When Y₅ScMg₄ [P4/mmm] is calculated with r2SCAN meta-GGA (remark: metallic, and in good metals electrons carry most of the heat), the K/G is 1.77, the compressional wave velocity is 4.73 km s⁻¹, the transverse sound velocity is 2.68 km s⁻¹, the average elastic wave velocity vm is 2.98 km s⁻¹, the Debye temp. is 292 K and the minimal lattice thermal conductivity (k_min) is 0.61 W/mK.
When La₃N₂Cl₃ [Cmcm] is calculated with r2SCAN+rVV10, the 5d orbital population per La atom (occupied states) is 1.5, the VBM-referenced center of mass of the occupied La 5d partial DOS is -2.53 eV, the 4f orbital population per La atom (occupied states) is 0.3, the VBM-referenced center of mass of the occupied La 4f partial DOS is -1.29 eV, the 2p orbital population per N atom (occupied states) is 3.8 and the VBM-referenced center of mass of the occupied N 2p partial DOS is -1.00 eV.
We ran r2SCAN meta-GGA on a neutral N vacancy (site 1 of 2) in Al5N4P [I-4m2] (50-atom cell) and found that its avg. 1NN radial relaxation around the defect (+ outward, − inward) is -0.033 Å and its maximum atomic displacement in the host lattice is 0.281 Å.
When ThCr2Si2-type SrCo2P2 [I4/mmm] is calculated with r2SCAN meta-GGA, the real part of the relative permittivity at 633 nm is 0.37 and the imaginary part of the relative permittivity at 633 nm is 9.9.
When CsKPb₂As₂ [P3m1] is calculated with r2SCAN meta-GGA, the a-axis lattice constant is 4.355 Å, the c lattice constant is 13.08 Å, the density ρ is 5.693 g cm⁻³ and the mean nearest-neighbour distance is 3.025 Å.
When the (110) surface of MnAl₄ [I4/m] (13.2 Å film) is calculated with DFT (PBEsol), the work function is 4.21 eV.
When Gd2Ti2O7 [Cmc21] is calculated with r2SCAN meta-GGA, the calculated smallest direct band-gap energy Eg,dir is 3.74 eV. Measurements on Gd2Ti2O7 (cubic pyrochlore, Fd-3m) find a band gap of 3.5 eV.
We ran r2SCAN+rVV10 on BN [P-6m2] (at 600 K) and found that its size of cubic forces relative to harmonic forces in per cent for classical thermal motion is 13, its 100 × τ_4ph⁻¹/τ_total⁻¹ for heat-carrying modes is 15 and its percentage contribution of tunneling to thermal conductivity is 0.00.
When Y4Mg5Ag [C2/m] is calculated with r2SCAN meta-GGA, the Y 4d partial density of states at the Fermi level per eV per Y atom is 1.27 and the Ag 4d partial density of states at the Fermi level per eV per Ag atom is 0.065.
When C2H6Zn [P21/c] is calculated with HSE06+D3, the mean distance d_avg of the 2 nearest atoms from the Zn site is 1.938 Å.
We ran r2SCAN+rVV10 and r2SCAN on AuAsTe [Pca2₁] and found that its 44 component of the elastic stiffness tensor in Voigt notation is 39.3 GPa, its 55 component of the elastic stiffness tensor in Voigt notation is 11.9 GPa and its 66 component of the elastic stiffness tensor in Voigt notation is 6.1 GPa.
When BiAlO₃ [Cm] is calculated with MS2, the calculated VBM–CBM gap is 2.24 eV.